HSE predicts that TlYbS2 (P63/mmc, #194) has a unit cell volume of 201.4 Å³ and a number of formula units Z of 2.

r²SCAN gives CaTl4O2 (P-3m1, #164) a cell volume V of 160.1 Å³ and a number of formula units Z of 1.

r²SCAN predicts that Rb2ReI6 (Fm-3m, #225) (remark: not the ground state) has a unit cell volume (36 atoms) of 1511 Å³.

r²SCAN predicts that HgS (P42/mnm) has a cell volume of 220.0 Å³ and a number of formula units Z of 4.